* O6SnZr2 [P21/c, #14]: r²SCAN+rVV10 unit cell volume (72 atoms) 853.2 Å³, volume per atom 11.85 Å³
* LiSbSe3Sn [P3m1, #156]: r²SCAN+rVV10 unit cell volume (6 atoms) 146.3 Å³